Computed values

r2SCAN+rVV10 run on Ba8Pd3As in R-3m finished: number of interstitial electrons per formula unit = 0.09
r2SCAN run on hexagonal yttrium scandium germanide Y₃Sc₂Ge₃ in P6₃/mcm, #193 finished: number of interstitial electrons per formula unit = 0.46
r2SCAN run on Hf8In in I4/mmm finished: number of interstitial electrons per formula unit = 0.14
r2SCAN run on monoclinic barium gallium oxide Ba₆Ga₂O in P2₁/c, #14 finished: number of interstitial electrons per formula unit = 0.34
r2SCAN run on cubic scandium iron antimonide Sc₁₂Fe₆Sb in Im-3, #204 finished: number of interstitial electrons per formula unit = 0.46
r2SCAN run on rhombohedral Sc₈C₃O in R-3m, #166 finished: number of interstitial electrons per formula unit = 2.46
r2SCAN+rVV10 run on hexagonal barium phosphide Ba₅P₃ in P6₃/mcm, #193 finished: number of interstitial electrons per formula unit = 0.30
r2SCAN run on orthorhombic intermetallic Mg₆AlSn in Amm2, #38 finished: number of interstitial electrons per formula unit = 2.21
r2SCAN run on monoclinic intermetallic La₃NiAu in C2/m, #12 finished: number of interstitial electrons per formula unit = 0.03
r2SCAN run on Hf3ZrN3 in I-43m finished: number of interstitial electrons per formula unit = 0.03
r2SCAN run on Hf15Zr in P-6m2 finished: number of interstitial electrons per formula unit = 0.05
r2SCAN+rVV10 run on monoclinic strontium selenide Sr₆Se₅ in C2/m, #12 finished: number of interstitial electrons per formula unit = 0.88
r2SCAN+rVV10 run on rhombohedral cesium gold bromide Cs₈AuBr₃ in R-3m, #166 finished: number of interstitial electrons per formula unit = 0.69
r2SCAN run on monoclinic calcium zinc phosphide Ca₈Zn₂P in C2/m, #12 finished: number of interstitial electrons per formula unit = 0.42
r2SCAN run on Y5Ge3 in I4/mcm finished: number of interstitial electrons per formula unit = 0.29
r2SCAN run on tetragonal strontium yttrium germanide SrY₂Ge₂ in P4/mbm, #127 finished: number of interstitial electrons per formula unit = 0.07
r2SCAN run on Ba8Si6Bi in Pbcn finished: number of interstitial electrons per formula unit = 0.14
r2SCAN run on Mg6InGa6 in Immm finished: number of interstitial electrons per formula unit = 0.23
r2SCAN run on cubic intermetallic Y₁₂Ni₆Zn in Im-3, #204 finished: number of interstitial electrons per formula unit = 1.36
r2SCAN run on orthorhombic barium tin germanide Ba₆SnGe₂ in Immm, #71 finished: number of interstitial electrons per formula unit = 0.44
r2SCAN run on Y5InAl2 in I4/mcm finished: number of interstitial electrons per formula unit = 0.03